First-principles data

r2SCAN predicts that RuMgSi4 [No. 140] has a states at the Fermi level of 0.13 per eV per atom.

r2SCAN predicts that SrBi2InO6 [R3] has a states at the Fermi level of 0.15 per eV per atom.

r2SCAN gives Ga3AuCa3 [No. 12] a states at the Fermi level of 0.67 per eV per atom.

r2SCAN predicts that CuIr9V2 [No. 123] has a states at the Fermi level of 0.67 per eV per atom.

r2SCAN predicts that Au3CuLa4 [No. 25] has a states at the Fermi level of 0.64 per eV per atom.

r2SCAN gives HfPtGa5 [P4/mmm] a states at the Fermi level of 0.36 per eV per atom.

r²SCAN+rVV10 predicts that InLa2SrN [No. 123] has a states at the Fermi level of 0.47 per eV per atom.

r2SCAN predicts that Al5IrNiSr [No. 44] has a states at the Fermi level of 0.39 per eV per atom.

r2SCAN gives AlTaHfC [No. 187] a states at the Fermi level of 0.33 per eV per atom.

r2SCAN gives AlRhTh [No. 189] a states at the Fermi level of 0.55 per eV per atom.

r2SCAN gives Mg2AcCa [No. 225] a states at the Fermi level of 0.95 per eV per atom.

r²SCAN+rVV10 predicts that Bi3Te2Se2 [No. 12] has a states at the Fermi level of 0.36 per eV per atom.